Computed values

ordered IrAl0.25Ga0.75 [Im-3m, no. 229] / LAK / conventional cell volume: 224.4 Å³ / number of atoms in the cell: 16
Cs5GeAs3 [Pnma, no. 62] / DFT (r2SCAN) / conventional cell volume: 1442 Å³ / number of atoms in the cell: 36
YIn3N4 [Cmmm] / PET-OMat-S (machine-learned potential) / conventional cell volume: 215.7 Å³ / number of atoms in the cell: 16
ZrHf3O8 [Pmm2, no. 25] / DFT (PBEsol) / conventional cell volume: 131.9 Å³ / number of formula units Z: 1 / volume per atom: 10.99 Å³
HgAsP [P3m1, no. 156] / vdW-DF2 / conventional cell volume: 91.43 Å³ / number of formula units Z: 1
Sc5Sb2 [Cmcm] / DFT (r2SCAN) / conventional cell volume: 657.2 Å³ / number of atoms in the cell: 28 / volume per atom: 23.47 Å³
Si6Ge3CSn2 [Cm] / DFT (PBE) / conventional cell volume: 516.6 Å³ / number of formula units Z: 2
NpRb2O4 [I4/mmm, no. 139] / r²SCAN+U / conventional cell volume: 261.0 Å³ / number of formula units Z: 2 / volume per atom: 18.64 Å³